First-principles data

Formula, Space group, Case, Method, Remark, Result
C4H6N8S2, "P2_1/c, no. 14", "oxygen incorporated on the nitrogen sublattice, position 4e, fractional coordinates 0.07, 0.72, 0.49, with the crystal's decomposition phases as atomic reservoirs", r2SCAN+rVV10 with HSE06 band edges, -, defect formation energy at the valence band maximum (q = +1) -0.58 eV; defect formation energy at the valence band maximum (q = 0) 0.23 eV; defect formation energy at the valence band maximum (q = -1) 3.16 eV
Li5La5Si4N12, P-4b2, "O on N's site, site 8i at 0.03 0.33 0.81, in the growth that favours it most", r2SCAN with HSE06 band edges, further charges may be stable, defect formation energy at the valence band maximum (q = +1) -2.18 eV; defect formation energy at the valence band maximum (q = 0) 1.30 eV
BaCu2GeS4, "P3_121, no. 152", "sulfur vacancy, 6c position, (x, y, z) = (0.05, 0.53, 0.05), growth chemical potentials minimizing the defect's E_form", r2SCAN with HSE06 band edges, -, defect formation energy at the valence band maximum (q = 0) 1.23 eV
O9P2Ti2, "P-1, no. 2", "fluorine incorporated on the oxygen sublattice, 2i, frac. coords. 0.25 1.0 0.11, growth conditions minimizing the defect's E_form", r2SCAN with HSE06 band edges, further charges may be stable, defect formation energy at the valence band maximum (q = +1) -2.87 eV; defect formation energy at the valence band maximum (q = 0) 0.61 eV
ErKO2, "R-3m, no. 166", "terbium incorporated on the erbium sublattice, under the most favorable growth conditions for the defect", r2SCAN with HSE06 band edges, -, defect formation energy at the valence band maximum (q = 0) -0.02 eV
VOF3 (vanadium oxytrifluoride), "P2_1/c, no. 14", "fluorine vacancy, position 4e, fractional coordinates 0.41, 0.61, 0.81, with the crystal's decomposition phases as atomic reservoirs", r2SCAN+rVV10 with HSE06 band edges, further charges may be stable, defect formation energy at the valence band maximum (q = +1) -1.80 eV; defect formation energy at the valence band maximum (q = 0) 1.44 eV; defect formation energy at the valence band maximum (q = -1) 6.70 eV
zircon-type lanthanum vanadate, -, "lanthanum self-interstitial, under the most favorable growth conditions for the defect", r2SCAN with HSE06 band edges, further charges may be stable, defect formation energy at the valence band maximum (q = +3) -6.57 eV; defect formation energy at the valence band maximum (q = +2) -3.55 eV; defect formation energy at the valence band maximum (q = +1) 0.52 eV
Sr3AlP3, Cmce, "Al vacancy, in the growth that favours it most", r2SCAN+rVV10 with HSE06 band edges, further charges may be stable, defect formation energy at the valence band maximum (q = -3) 4.64 eV
ferroelectric lithium tantalate, -, "chlorine incorporated on the oxygen sublattice, under the most favorable growth conditions for the defect", r2SCAN with HSE06 band edges, further charges may be stable, defect formation energy at the valence band maximum (q = +1) -2.15 eV; defect formation energy at the valence band maximum (q = 0) 2.70 eV
LiCl·H2O, Cmcm, "interstitial Li, in the growth that favours it most", r2SCAN with HSE06 band edges, further charges may be stable, defect formation energy at the valence band maximum (q = +1) -2.34 eV
Cu2GeS4Sr, "P3_221, no. 154", "nitrogen incorporated on the sulfur sublattice, 6c position, (x, y, z) = (0.1, 0.77, 0.5), growth chemical potentials minimizing the defect's E_form", r2SCAN with HSE06 band edges, -, defect formation energy at the valence band maximum (q = +1) 3.58 eV; defect formation energy at the valence band maximum (q = 0) 2.62 eV; defect formation energy at the valence band maximum (q = -1) 3.37 eV
Ca2Ta2O7 (calcium pyrotantalate), "C2/m, no. 12", "calcium vacancy, under the most favorable growth conditions for the defect", r2SCAN with HSE06 band edges, -, defect formation energy at the valence band maximum (q = +4) 2.80 eV; defect formation energy at the valence band maximum (q = +3) 2.71 eV; defect formation energy at the valence band maximum (q = +1) 4.03 eV; defect formation energy at the valence band maximum (q = -1) 6.59 eV; defect formation energy at the valence band maximum (q = -2) 8.56 eV